{"compound": "Li4WO5", "space_group": "P-1", "method": "r2SCAN", "cell volume (Z = 2) [Å³]": 177.0}
{"compound": "monoclinic CoSi", "space_group": "C2/m", "method": "PBEsol", "cell volume [Å³]": 183.9, "number of formula units Z": 8}
{"compound": "orthorhombic TiRuNiZn", "space_group": "Pmmm", "method": "optPBE-vdW", "cell volume (4 atoms) [Å³]": 53.85, "volume per atom [Å³]": 13.46}
{"compound": "layered LiVO2", "space_group": "R-3m", "method": "AM05", "cell volume (hexagonal axes, 12 atoms) [Å³]": 98.64}
{"compound": "tetragonal W3Mo2", "space_group": "I4/mmm", "method": "EAM (force field)", "cell volume (10 atoms) [Å³]": 158.3}
{"compound": "hexagonal YCo2Mg3", "space_group": "P6/mmm", "method": "HSE03", "cell volume [Å³]": 118.0, "number of atoms in the cell": 6}
{"compound": "tetragonal Ba2HfGeO6", "space_group": "P4/mmm", "method": "PBEsol", "cell volume [Å³]": 130.0, "number of formula units Z": 1}
{"compound": "cubic NaCu2", "space_group": "Fd-3m", "method": "MS-PBEl", "cell volume (24 atoms) [Å³]": 370.6}
{"compound": "rhombohedral Ba3VMn2O9", "space_group": "R-3m", "method": "PBE+U", "cell volume (hexagonal axes, 45 atoms) [Å³]": 622.8}
{"compound": "cubic RbAu", "space_group": "Pm-3m", "method": "r2SCAN", "cell volume [Å³]": 68.78, "number of formula units Z": 1}
{"compound": "Ga3Al2P4Sb", "space_group": "Cm", "method": "HSE06", "cell volume [Å³]": 438.8, "number of formula units Z": 2}
{"compound": "Mn3CuZn4", "space_group": "Im-3m", "method": "PBE", "cell volume (16 atoms) [Å³]": 216.9, "volume per atom [Å³]": 13.56}